| compound | space group | method | result |
|---|---|---|---|
| Au5Ge | C2/m | PBEsol | volume of the unit cell 206.0 Å³; number of atoms in the cell 12 |
| LaO2 | C2/m | r2SCAN | cell volume V 186.1 Å³; number of atoms in the cell 12 |
| Y2GeI2 | R-3m | HSE06+D3 | unit cell volume (hexagonal axes, 15 atoms) 463.9 Å³ |
| trigonal SnPdZr6 | P3 | PBEsol | volume of the unit cell 494.3 Å³; number of atoms in the cell 24; volume per atom 20.60 Å³ |
| monoclinic PdSc2Ge | P21/m | r2SCAN | cell volume 153.1 Å³; number of atoms in the cell 8 |
| hexagonal Zn3Rh2Y | P6/mmm | HSE12s+SOC | cell volume (Z = 1) 100.5 Å³ |
| rhombohedral SnGe3Pb5C | R3m | rVV10 | cell volume (hexagonal axes) 861.8 Å³; number of formula units Z 3; volume per atom 28.73 Å³ |
| triclinic CoSbF6 | P-1 | r²SCAN+U+rVV10 | volume of the conventional unit cell (Z = 8) 904.3 Å³; volume per atom 14.13 Å³ |
| Au4Ga3Sb3 | P3m1 | PET-OMAD-S (machine-learned potential) | unit cell volume 215.6 Å³; number of formula units Z 1 |
| rhombohedral PdMn3Ac4O12 | R-3 | r²SCAN+U | conventional cell volume (hexagonal axes) 769.8 Å³; number of formula units Z 3; volume per atom 12.83 Å³ |
| monoclinic GaAl3As2Bi2 | Cm | HSE06 | conventional cell volume 433.2 Å³; number of formula units Z 2 |
| cubic CrLaO3 | Im-3 | r²SCAN+U | cell volume 469.2 Å³; number of atoms in the cell 40 |
| fluorite HfH2 | - | PET-OMat-S (machine-learned potential) | unit cell volume 105.1 Å³; number of atoms in the cell 12 |
| cubic TiZrCa2O6 | Fm-3m | SevenNet-l3i5 (machine-learned potential) | cell volume (40 atoms) 521.2 Å³ |
| monoclinic Ca3SeO6 | P21/c | r2SCAN | unit cell volume (20 atoms) 241.2 Å³; volume per atom 12.06 Å³ |
| monoclinic SnInIBr2 | C2/m | PBEsol | cell volume V (Z = 4) 729.9 Å³; volume per atom 36.49 Å³ |
| hexagonal Li6AsSb | P-6m2 | LDA | cell volume 134.8 Å³; number of formula units Z 1 |
| tetragonal Zn2AgMg | I4/mmm | PBEsol | volume of the unit cell (Z = 2) 126.0 Å³ |
| orthorhombic CdCaLi | Imm2 | r2SCAN | volume of the conventional unit cell 309.8 Å³; number of formula units Z 4 |
| monoclinic Ag2Y2TeSe3 | Cm | PET-MAD-S 1.6 (machine-learned potential) | conventional cell volume (16 atoms) 412.6 Å³ |
| AuCu2 | P-3m1 | revPBE | volume of the conventional unit cell 44.46 Å³; number of formula units Z 1; volume per atom 14.82 Å³ |
| monoclinic In5PBi2Sb2 | C2/m | vdW-DF-cx | unit cell volume 558.4 Å³; number of formula units Z 2 |
| rhombohedral NiSr2Ge | R3m | OFR2 | volume of the conventional unit cell (hexagonal axes, Z = 3) 368.0 Å³ |
| orthorhombic NbTa2Ti3GeSi2 | Amm2 | vdW-DF2 | unit cell volume 304.4 Å³; number of formula units Z 2 |
| rhombohedral SrBaSbI | R3m | r²SCAN+rVV10 | cell volume (hexagonal axes, 12 atoms) 510.5 Å³ |
| orthorhombic Sn2ScKO6 | Amm2 | PBEsol | volume of the unit cell 266.2 Å³; number of formula units Z 2; volume per atom 13.31 Å³ |
| trigonal LiGeP | P3m1 | vdW-DF3-opt1 | unit cell volume 56.22 Å³; number of formula units Z 1 |
| cubic SnPdTh | F-43m | MACE-MPA-0 (machine-learned potential) | volume of the conventional unit cell (12 atoms) 316.2 Å³ |
| Y4Si3H4Br4F10 | P-1 | r2SCAN | volume of the unit cell (Z = 2) 905.0 Å³; volume per atom 18.10 Å³ |
| orthorhombic AlZnCaSr | Amm2 | r2SCAN | volume of the conventional unit cell 240.1 Å³; number of formula units Z 2; volume per atom 30.01 Å³ |
| Mg4Sn3GeP8 | P1 | PBEsol | unit cell volume 385.6 Å³; number of atoms in the cell 16; volume per atom 24.10 Å³ |
| NbVRu2 | P4/mmm | r2SCAN | cell volume (4 atoms) 58.47 Å³ |